crystal & space group & theory & result \\
\hline
Mo5Cr3 & Cmmm & r2SCAN & E above hull 157 meV/atom; cohesion energy 4.67 eV per atom; density of states at the Fermi level 0.53 per eV per atom; bare Sommerfeld coefficient 10.00 mJ/(mol K²); mass per unit volume 9.26 g/cm3 \\
LaYC & P3m1 & r2SCAN+rVV10 & E above hull 46 meV/atom; cohesion energy 5.71 eV per atom; density of states at the Fermi level 0.69 per eV per atom; bare Sommerfeld coefficient 4.86 mJ/(mol K²); mass per unit volume 5.25 g/cm3 \\
ThFe2Ge2 (thorium iron germanide) & I4/mmm & r2SCAN & E above hull 0.0 meV/atom; cohesion energy 5.03 eV per atom; density of states at the Fermi level 0.36 per eV per atom; bare Sommerfeld coefficient 4.20 mJ/(mol K²); mass per unit volume 9.21 g/cm3; energy of formation including the spin-orbit interaction -0.428 eV per atom \\
intermetallic Ba2Pd6GaBi & C2/m & r2SCAN & E above hull 65 meV/atom; cohesion energy 3.97 eV per atom; density of states at the Fermi level 0.46 per eV per atom; bare Sommerfeld coefficient 10.7 mJ/(mol K²); mass per unit volume 8.40 g/cm3; energy of formation including the spin-orbit interaction -0.581 eV per atom \\
Ra2YCr3O8 & P4/mmm & r2SCAN+U & E above hull 94 meV/atom; density of states at the Fermi level 0.12 per eV per atom; bare Sommerfeld coefficient 4.1 mJ/(mol K²); mass per unit volume 7.51 g/cm3; energy of formation including the spin-orbit interaction -2.711 eV per atom \\
Y6As5 (yttrium arsenide) & C2/m & r2SCAN+rVV10 & E above hull 24 meV/atom; cohesion energy 5.40 eV per atom; density of states at the Fermi level 0.24 per eV per atom; bare Sommerfeld coefficient 6.4 mJ/(mol K²); mass per unit volume 5.26 g/cm3 \\
intermetallic NiZn & C2/m & r2SCAN & E above hull 68 meV/atom; cohesion energy 3.25 eV per atom; density of states at the Fermi level 0.47 per eV per atom; bare Sommerfeld coefficient 2.24 mJ/(mol K²); mass per unit volume 8.83 g/cm3 \\
Th2CoNiSi4 (thorium cobalt nickel silicide) & Amm2 & r2SCAN & E above hull 0.0 meV/atom; cohesion energy 5.82 eV per atom; density of states at the Fermi level 0.29 per eV per atom; bare Sommerfeld coefficient 5.44 mJ/(mol K²); mass per unit volume 8.35 g/cm3; energy of formation including the spin-orbit interaction -0.830 eV per atom \\
intermetallic Ti7Co3 & P6_3mc & r2SCAN & E above hull 115 meV/atom; cohesion energy 4.83 eV per atom; density of states at the Fermi level 0.97 per eV per atom; bare Sommerfeld coefficient 23.0 mJ/(mol K²); mass per unit volume 5.60 g/cm3 \\
Tl3UPu3Te8 (thallium uranium plutonium telluride) & R-3m & r2SCAN+rVV10 & E above hull 30 meV/atom; cohesion energy 3.96 eV per atom; density of states at the Fermi level 0.21 per eV per atom; bare Sommerfeld coefficient 7.2 mJ/(mol K²); mass per unit volume 7.73 g/cm3; energy of formation including the spin-orbit interaction -0.968 eV per atom \\
LaMgSi3 (lanthanum magnesium silicide) & Cmcm & r2SCAN & E above hull 101 meV/atom; cohesion energy 4.33 eV per atom; density of states at the Fermi level 0.45 per eV per atom; bare Sommerfeld coefficient 5.35 mJ/(mol K²); mass per unit volume 3.99 g/cm3 \\
ordered Au2In0.5Al0.5 & C2/m & r2SCAN & E above hull 48 meV/atom; cohesion energy 3.50 eV per atom; density of states at the Fermi level 0.27 per eV per atom; bare Sommerfeld coefficient 1.89 mJ/(mol K²); mass per unit volume 14.36 g/cm3; energy of formation including the spin-orbit interaction -0.224 eV per atom \\
Sc2Ir5B4 (scandium iridium boride) & Fmmm & r2SCAN & E above hull 53 meV/atom; cohesion energy 6.95 eV per atom; density of states at the Fermi level 0.30 per eV per atom; bare Sommerfeld coefficient 7.8 mJ/(mol K²); mass per unit volume 12.59 g/cm3; energy of formation including the spin-orbit interaction -0.718 eV per atom \\
CeRh2P2 & P4/nmm & r2SCAN & E above hull 0.0 meV/atom; cohesion energy 5.56 eV per atom; density of states at the Fermi level 0.59 per eV per atom; bare Sommerfeld coefficient 6.95 mJ/(mol K²); mass per unit volume 8.23 g/cm3 \\
intermetallic Pd5Ag4 & I4/mmm & r2SCAN & E above hull 10 meV/atom; cohesion energy 3.61 eV per atom; density of states at the Fermi level 0.46 per eV per atom; bare Sommerfeld coefficient 9.81 mJ/(mol K²); mass per unit volume 11.21 g/cm3 \\
Mg2Ir5PtB2 & P4/mbm & r2SCAN & E above hull 66 meV/atom; cohesion energy 6.09 eV per atom; density of states at the Fermi level 0.54 per eV per atom; bare Sommerfeld coefficient 12.7 mJ/(mol K²); mass per unit volume 15.2 g/cm3; energy of formation including the spin-orbit interaction -0.368 eV per atom \\